Simulation summary

Ac1 Br2 F5 Pb2 (space group #12); r²SCAN; unit cell volume (40 atoms): 767.2 Å³
Ag1 Nb1 S3 (space group #144); r²SCAN; unit cell volume: 653.4 Å³; number of formula units Z: 6
Mg1 O3 Zn2 (space group #71); SevenNet-l3i5 (machine-learned potential); unit cell volume (Z = 2): 120.3 Å³
Li4FeAsO6 (space group C2); r²SCAN+U; unit cell volume (Z = 2): 207.4 Å³; volume per atom: 8.640 Å³
Al1 Mo1 Ti1 W1 (space group #216); GGA-PBEsol; unit cell volume (Z = 4): 244.6 Å³
willemite (Zn₂SiO₄); HSE06+D3; unit cell volume (hexagonal axes, Z = 18): 1550 Å³
Be2 Cl6 Cs1 Li1 (space group #1); r²SCAN+rVV10; unit cell volume: 465.8 Å³; number of atoms in the cell: 20; volume per atom: 23.29 Å³
Fe1 Mn2 N3 (space group #164); r²SCAN; unit cell volume: 126.8 Å³; number of atoms in the cell: 12
C₄H₅BrN₂O (space group #2); PET-MAD-S 1.6+D3(BJ) (machine-learned potential); unit cell volume: 280.1 Å³; number of atoms in the cell: 26
Ge1 Si2 (space group #119); LDA; unit cell volume: 244.1 Å³; number of formula units Z: 4
Ir1 Mo1 Ru5 W1 (space group #38); r²SCAN; unit cell volume: 225.0 Å³; number of formula units Z: 2
Cu1 Li1 S4 Sc2 (space group #10); r²SCAN; unit cell volume (8 atoms): 138.1 Å³
Co2AsO6 (space group P-31m); GGA-PBEsol; unit cell volume (Z = 1): 77.70 Å³
Cd2 S1 Te1 (space group #8); SevenNet-0 (machine-learned potential); unit cell volume: 992.4 Å³; number of formula units Z: 8
Cd1 I6 Tl4 (space group #128); B3LYP (remark: it relaxed far from the starting structure); unit cell volume (Z = 2): 1014 Å³
Mo1 Ti2 V3 (space group #166); TM; unit cell volume (hexagonal axes, Z = 3): 274.5 Å³
rutile TiO₂; GGA-PBEsol; unit cell volume: 61.96 Å³; number of formula units Z: 2
cubic K₂SiH₆; r²SCAN; unit cell volume (36 atoms): 466.6 Å³
Sc2Ti2Cu2O (space group I4/mmm); r²SCAN; unit cell volume (Z = 2): 216.0 Å³
SrPdP (space group P63/mmc); MS-B86bl; unit cell volume: 134.6 Å³; number of atoms in the cell: 6
Cd1 Sc2 (space group #63); SOGGA; unit cell volume (12 atoms): 262.2 Å³
Cl9 Cs3 Ge2 Sr1 (space group #164); r²SCAN+rVV10; unit cell volume: 465.2 Å³; number of formula units Z: 1
K1 O8 S2 Sc1 (space group #12); PBE0; unit cell volume (Z = 2): 366.7 Å³
CeRu2Si2 (space group I4/mmm); GGA-PBEsol; unit cell volume: 165.7 Å³; number of formula units Z: 2